{"formula": "orthorhombic molybdenum hemicarbide", "xc": "PBEsol", "cell volume V [Å³]": 146.4, "number of formula units Z": 4}
{"formula": "MgHf3OsRh3", "sg": "P4/nmm", "xc": "PBE", "cell volume V [Å³]": 270.2, "number of atoms in the cell": 16, "volume per atom [Å³]": 16.89}
{"formula": "MgGaGe", "sg": "P-62m", "xc": "r2SCAN", "cell volume V [Å³]": 171.1, "number of atoms in the cell": 9}
{"formula": "4H-zinc(II) sulfide", "xc": "PW91", "cell volume V [Å³]": 164.8, "number of atoms in the cell": 8, "volume per atom [Å³]": 20.60}
{"formula": "SmCrSb3", "sg": "Pbcm", "xc": "PBE", "cell volume V [Å³]": 493.4, "number of formula units Z": 4, "volume per atom [Å³]": 24.67}
{"formula": "Ca5Ir3O12", "sg": "P-62m", "xc": "HSE06", "cell volume V (20 atoms) [Å³]": 242.6}
{"formula": "CuNi2AuN", "sg": "P4/mmm", "xc": "r2SCAN", "cell volume V [Å³]": 56.04, "number of atoms in the cell": 5}
{"formula": "wolframite indium orthoniobate", "xc": "PET-MAD-S 1.6 (machine-learned potential)", "cell volume V [Å³]": 144.6, "number of formula units Z": 2}
{"formula": "Ru3NbN4", "sg": "Pm-3m", "xc": "GAM", "remark": "doubtful", "cell volume V (Z = 1) [Å³]": 83.03, "volume per atom [Å³]": 10.38}
{"formula": "CrGa4", "sg": "Im-3m", "xc": "r2SCAN", "cell volume V [Å³]": 175.7, "number of formula units Z": 2}
{"formula": "BaAgCl6", "sg": "R-3m", "xc": "PET-MAD-S 1.6 (machine-learned potential)", "cell volume V (hexagonal axes, 24 atoms) [Å³]": 630.5}
{"formula": "Mg2LaGdSc4Pt4", "sg": "C2/m", "xc": "MACE-MPA-0 (machine-learned potential)", "cell volume V (Z = 2) [Å³]": 518.1}